Calculated properties

formula	symmetry	theory	result
potassium tin phosphide KSnP	#186	r2SCAN+rVV10	unit cell volume 174.3 Å³; number of formula units Z 2
SiGeO4	Pnc2	DFT (PBEsol)	unit cell volume (12 atoms) 101.5 Å³
potassium sodium oxide KNa3O2	#166	r2SCAN+rVV10	unit cell volume (hexagonal axes) 571.0 Å³; number of formula units Z 6
bismuth sulfide Bi2S3	#166	r2SCAN+rVV10	unit cell volume (hexagonal axes, 15 atoms) 392.6 Å³; volume per atom 26.17 Å³
Pb3S2Se	#164	PET-OMAD-S (machine-learned potential)	unit cell volume 319.3 Å³; number of formula units Z 2
HgS	P63/mmc	HSE06+D3(BJ)	unit cell volume (4 atoms) 82.35 Å³
Au2HgSiS2Se2	#42	DFT (PBEsol)	unit cell volume (Z = 4) 747.6 Å³; volume per atom 23.36 Å³
delafossite CuFeO2	-	SevenNet-0 (machine-learned potential)	unit cell volume (hexagonal axes, Z = 3) 141.2 Å³